Calculated properties

Within r²SCAN+rVV10, RbHgPuSe3 (Cmcm) is found to have a field gradient Vzz (Rb) of 0.91 ×10²¹ V/m², a quadrupole coupling size (Rb) of 2.93 MHz and a highest NQR line (Rb) of 1.50 MHz.
O4 V1 W1 (Pbcn, orthorhombic) was studied in r²SCAN+U, where its field gradient Vzz (V) equals -5.44 ×10²¹ V/m², its field gradient's asymmetry (V) equals 0.82, its quadrupole coupling size (V) equals 6.84 MHz, its highest NQR line (V) equals 1.36 MHz, its field gradient Vzz (W) equals 14.1 ×10²¹ V/m² and its field gradient's asymmetry (W) equals 0.69.
C10H12Cl4MnN2 (P-1, triclinic) was studied in r²SCAN+rVV10, where its field gradient Vzz (Mn) equals 0.99 ×10²¹ V/m², its field gradient's asymmetry (Mn) equals 0.99, its quadrupole coupling size (Mn) equals 7.94 MHz and its highest NQR line (Mn) equals 2.10 MHz.
Sr2Ag6Zn3 (R-3c) was studied in r2SCAN, where its field gradient Vzz (Sr) equals 1.92 ×10²¹ V/m², its field gradient's asymmetry (Sr) equals 0.00, its quadrupole coupling size (Sr) equals 14.1 MHz, its highest NQR line (Sr) equals 2.36 MHz, its field gradient Vzz (Ag) equals 8.30 ×10²¹ V/m² and its field gradient's asymmetry (Ag) equals 0.78.